First-principles data

With HSE06, we obtain for Mo3Co2NiSi3 (molybdenum cobalt nickel silicide) [P3m1] (-2% uniaxial strain along [1-100]) a volume of 13.9 Å³/atom.